Simulation summary

Calculations on LaIrSi in P21/c, No. 14 with r²SCAN yield an EFG tensor eigenvalue V_zz for La of -3.52 ×10²¹ V/m², an EFG asymmetry (La) of 0.97, a La quadrupolar coupling magnitude of 17.5 MHz, a position of the highest-frequency peak in the lanthanum NQR spectrum of 3.38 MHz, an EFG tensor eigenvalue V_zz for Si of -4.49 ×10²¹ V/m² and an EFG asymmetry (Si) of 0.84.

Calculations on Ti2NiPdCu2Al2 in P-4m2 with r²SCAN yield an EFG tensor eigenvalue V_zz for Ti of -0.26 ×10²¹ V/m², an EFG asymmetry (Ti) of 0.52, a Ti quadrupolar coupling magnitude of 1.58 MHz, a position of the highest-frequency peak in the titanium NQR spectrum of 0.330 MHz, an EFG tensor eigenvalue V_zz for Ni of 0.24 ×10²¹ V/m² and an EFG asymmetry (Ni) of 0.00.